Calculated properties

Task: estimate the r2SCAN+D3(BJ) result for Ti3S2Se4 (P-3m1).
Answer: cell volume V 188.3 Å³ and number of formula units Z 1